Simulation summary

Formula  Case  Method  Remark  Result
Si/Si0.75Ge0.25(001) heterostructure with Se replacing an interfacial Ge or Si atom  1.66×10¹⁴ per cm²  r²SCAN  the alloy is an ordered stand-in  energy at the substitutional site in the second Si atomic layer relative to the main interface site 0.04 eV; total energy with the impurity replacing Si in the interior of Si minus that with it at the main interface site 0.04 eV
Mo_Co at the CoSi2(001)/Si(001) interface with 0.5 ML Co  1.69×10¹⁴ per cm²  r²SCAN  another sort of site lies lower; the contact is strongly strained; a lone dopant may differ; an idealized interface; this method failed its lab check  energy of an interstitial in bulk Si relative to the main interface site 1.88 eV; energy on the Co site in the first atomic layer of CoSi2 relative to the main interface site 0.00 eV; energy relative to the main interface site (Co site, third atomic layer of CoSi2) 0.19 eV; E(interstitial at interface) − E(main interface site) -1.27 eV; substitutional impurity energy on the cobalt site in the bulk region of CoSi2, referenced to the principal interface site 0.70 eV; ΔE (main interface site → interstitial site in bulk CoSi2) -0.32 eV